We ran r²SCAN+D3(BJ) on triclinic Br₃Cl₄IN₄ in P1̄ (remark: doubtful) and found that its average electron effective mass is 2.29 m0.
When monoclinic Cs₂Rb₂SSe₄Te in Cm is calculated with GGA-PBEsol, the average electron effective mass is 0.47 m0.
We ran r²SCAN+rVV10 on tetragonal Br₆NaRb₂Sc in I4/m and found that its average electron effective mass is 4.80 m0.
When Ag2PbSeS in I4cm is calculated with r²SCAN+rVV10, the average electron effective mass is 0.20 m0.
We ran r²SCAN on rhombohedral Cd₄S₅Zn in R3m and found that its average electron effective mass is 0.17 m0.
We ran HSE06 on monoclinic Al₂GaP₃ in Cc (-2% uniaxial strain along [100]) and found that its average electron effective mass is 0.33 m0.
We ran GGA-PBEsol on monoclinic AgO₂PS₂Zn in C2 and found that its average electron effective mass is 0.31 m0.
When Mg3CdO4 in P-6m2 is calculated with GGA-PBEsol, the average electron effective mass is 0.28 m0.